DFT results

Calculations on TiHf₂MgN₄ in Imma with DFT-r2SCAN yield a 5d-projected electron count per Hf site in the occupied bands of 2.2, an occupied Hf 5d band centre relative to E_F of -5.06 eV, a 3d-projected electron count per Ti site in the occupied bands of 2.5, an occupied Ti 3d band centre relative to E_F of -3.58 eV, a 2p-projected electron count per N site in the occupied bands of 4.3 and an occupied N 2p band centre relative to E_F of -5.03 eV.
Calculations on MnScInTe3 in Pnma with r2SCAN+rVV10 yield a 5p-projected electron count per In site in the occupied bands of 1.1, a 5s-projected electron count per Te site in the occupied bands of 1.8, a mean energy of the filled tellurium 5s states measured from the valence band edge of -11.11 eV, a 5p-projected electron count per Te site in the occupied bands of 4.6 and a mean energy of the filled tellurium 5p states measured from the valence band edge of -2.63 eV.
With DFT-r2SCAN, we obtain for Ga₂MnSc₃ in Cmmm a 3d-projected electron count per Sc site in the occupied bands of 1.9, an occupied Sc 3d band centre relative to E_F of -1.68 eV, a 3d-projected electron count per Mn site in the occupied bands of 5.5, an occupied Mn 3d band centre relative to E_F of -3.16 eV, a 4s-projected electron count per Ga site in the occupied bands of 1.3 and an occupied Ga 4s band centre relative to E_F of -6.57 eV.
With DFT-r2SCAN, we obtain for SnGaRh in F4̄3m a 5s-projected electron count per Sn site in the occupied bands of 1.2, an occupied Sn 5s band centre relative to E_F of -7.92 eV, a 5p-projected electron count per Sn site in the occupied bands of 2.4 and an occupied Sn 5p band centre relative to E_F of -3.64 eV.
With DFT-r2SCAN, we obtain for Zr2CoRhBi2 in Pm a 4d-projected electron count per Zr site in the occupied bands of 3.0, a mean energy of the filled zirconium 4d states measured from the valence band edge of -2.03 eV, a 3d-projected electron count per Co site in the occupied bands of 8.1, a mean energy of the filled cobalt 3d states measured from the valence band edge of -1.27 eV, a 4d-projected electron count per Rh site in the occupied bands of 8.4 and a mean energy of the filled rhodium 4d states measured from the valence band edge of -2.63 eV.
With DFT-r2SCAN, we obtain for AuAg₃Y₄ in P4/mmm a 4d-projected electron count per Y site in the occupied bands of 2.1, an occupied Y 4d band centre relative to E_F of -2.08 eV, a 4d-projected electron count per Ag site in the occupied bands of 9.7, an occupied Ag 4d band centre relative to E_F of -5.22 eV, a 5d-projected electron count per Au site in the occupied bands of 9.6 and an occupied Au 5d band centre relative to E_F of -5.07 eV.
With DFT-r2SCAN, we obtain for Fe₅GeB₂ in I4/mcm a 3d-projected electron count per Fe site in the occupied bands of 6.8, an occupied Fe 3d band centre relative to E_F of -3.07 eV, a 4s-projected electron count per Ge site in the occupied bands of 1.4, an occupied Ge 4s band centre relative to E_F of -10.34 eV, a 4p-projected electron count per Ge site in the occupied bands of 3.3 and an occupied Ge 4p band centre relative to E_F of -4.67 eV.
With DFT-r2SCAN, we obtain for CrGaTl₂O₆ in C2/m a 4p-projected electron count per Ga site in the occupied bands of 0.7, an occupied Ga 4p band centre relative to E_F of -5.13 eV, a 3d-projected electron count per Cr site in the occupied bands of 4.1, an occupied Cr 3d band centre relative to E_F of -2.13 eV, a 2p-projected electron count per O site in the occupied bands of 4.9 and an occupied O 2p band centre relative to E_F of -3.53 eV.
With DFT-r2SCAN, we obtain for Ta6Mo5Sn in Immm a 5p-projected electron count per Sn site in the occupied bands of 2.9 and an occupied Sn 5p band centre relative to E_F of -3.91 eV.
With r2SCAN+rVV10, we obtain for MgYLa₂N in P4/mmm a 5d-projected electron count per La site in the occupied bands of 2.3, an occupied La 5d band centre relative to E_F of -1.34 eV, a 4f-projected electron count per La site in the occupied bands of 0.1, an occupied La 4f band centre relative to E_F of -1.74 eV, a 4d-projected electron count per Y site in the occupied bands of 1.8 and an occupied Y 4d band centre relative to E_F of -1.49 eV.
Calculations on SnNi₂Y₂ in P4/mbm with DFT-r2SCAN yield a 4d-projected electron count per Y site in the occupied bands of 2.2, an occupied Y 4d band centre relative to E_F of -2.32 eV, a 3d-projected electron count per Ni site in the occupied bands of 8.9, an occupied Ni 3d band centre relative to E_F of -1.74 eV, a 5s-projected electron count per Sn site in the occupied bands of 1.4 and an occupied Sn 5s band centre relative to E_F of -7.83 eV.
With DFT-r2SCAN, we obtain for Sc₂La₂Ge₂H in I4/mmm a 4s-projected electron count per Ge site in the occupied bands of 1.4, an occupied Ge 4s band centre relative to E_F of -8.23 eV, a 4p-projected electron count per Ge site in the occupied bands of 3.2, an occupied Ge 4p band centre relative to E_F of -2.02 eV, a 1s-projected electron count per H site in the occupied bands of 1.2 and an occupied H 1s band centre relative to E_F of -6.04 eV.
Calculations on Ru₄Hf₃Sc in Pmmm with DFT-r2SCAN yield a 3d-projected electron count per Sc site in the occupied bands of 1.8, an occupied Sc 3d band centre relative to E_F of -2.07 eV, a 5d-projected electron count per Hf site in the occupied bands of 2.9, an occupied Hf 5d band centre relative to E_F of -2.64 eV, a 4d-projected electron count per Ru site in the occupied bands of 7.4 and an occupied Ru 4d band centre relative to E_F of -2.32 eV.
With r2SCAN+rVV10, we obtain for Sm₂Te₃ in Pnma a 5d-projected electron count per Sm site in the occupied bands of 2.0, a 5s-projected electron count per Te site in the occupied bands of 1.7, a mean energy of the filled tellurium 5s states measured from the valence band edge of -10.83 eV, a 5p-projected electron count per Te site in the occupied bands of 4.5 and a mean energy of the filled tellurium 5p states measured from the valence band edge of -2.42 eV.
With DFT-r2SCAN, we obtain for Al₂RhRu in Fm3̄m a 4d-projected electron count per Ru site in the occupied bands of 7.7, an occupied Ru 4d band centre relative to E_F of -2.12 eV, a 4d-projected electron count per Rh site in the occupied bands of 8.5, an occupied Rh 4d band centre relative to E_F of -2.82 eV, a 3p-projected electron count per Al site in the occupied bands of 2.0 and an occupied Al 3p band centre relative to E_F of -3.92 eV.
Calculations on Ru₂SrC₂ in Fddd with DFT-r2SCAN yield a 4d-projected electron count per Ru site in the occupied bands of 7.0, an occupied Ru 4d band centre relative to E_F of -3.37 eV, a 2p-projected electron count per C site in the occupied bands of 3.2 and an occupied C 2p band centre relative to E_F of -4.85 eV.
With DFT-r2SCAN, we obtain for CePt4In in F-43m a 5d-projected electron count per Ce site in the occupied bands of 2.4, an occupied Ce 5d band centre relative to E_F of -3.63 eV, a 4f-projected electron count per Ce site in the occupied bands of 1.1, an occupied Ce 4f band centre relative to E_F of -0.86 eV, a 5d-projected electron count per Pt site in the occupied bands of 8.9 and an occupied Pt 5d band centre relative to E_F of -3.58 eV.
With DFT-r2SCAN, we obtain for ZnPd₁₄As in Amm2 a 4p-projected electron count per As site in the occupied bands of 3.3 and an occupied As 4p band centre relative to E_F of -5.10 eV.
Calculations on Zr₃C₂Sb in P6₃/mmc with DFT-r2SCAN yield a 4d-projected electron count per Zr site in the occupied bands of 2.9, a 2p-projected electron count per C site in the occupied bands of 3.3, an occupied C 2p band centre relative to E_F of -3.25 eV, a 5s-projected electron count per Sb site in the occupied bands of 1.6, an occupied Sb 5s band centre relative to E_F of -10.03 eV and a 5p-projected electron count per Sb site in the occupied bands of 3.5.
With DFT-r2SCAN, we obtain for AuIrBa₂C in P4/mmm a 2p-projected electron count per C site in the occupied bands of 3.6 and an occupied C 2p band centre relative to E_F of -3.03 eV.
Calculations on EuSnSi3O9 in P-6c2 with DFT-r2SCAN yield a 5p-projected electron count per Sn site in the occupied bands of 0.9, a mean energy of the filled tin 5p states measured from the valence band edge of -8.52 eV, a 3p-projected electron count per Si site in the occupied bands of 0.9, a mean energy of the filled silicon 3p states measured from the valence band edge of -8.54 eV, a 2p-projected electron count per O site in the occupied bands of 5.0 and a mean energy of the filled oxygen 2p states measured from the valence band edge of -6.74 eV.
Calculations on YRb₂CsI₆ in R3 with r2SCAN+rVV10 yield a 5p-projected electron count per Cs site in the occupied bands of 6.0, a mean energy of the filled cesium 5p states measured from the valence band edge of -7.06 eV, a 4p-projected electron count per Rb site in the occupied bands of 6.0, a mean energy of the filled rubidium 4p states measured from the valence band edge of -9.66 eV, a 4d-projected electron count per Y site in the occupied bands of 1.7 and a 5p-projected electron count per I site in the occupied bands of 5.6.
With r2SCAN+rVV10, we obtain for CdHgAsBr in Pmma a 4p-projected electron count per As site in the occupied bands of 4.3, a mean energy of the filled arsenic 4p states measured from the valence band edge of -1.63 eV, a 4p-projected electron count per Br site in the occupied bands of 5.7 and a mean energy of the filled bromine 4p states measured from the valence band edge of -2.41 eV.
With r2SCAN+U, we obtain for SrMn₃As₃O₁₂ in Imma a 2p-projected electron count per O site in the occupied bands of 5.1 and a mean energy of the filled oxygen 2p states measured from the valence band edge of -3.89 eV.